Ba₂SrU₃N₈ (R3m, #160) by r²SCAN -> volume 19.1 Å³ per atom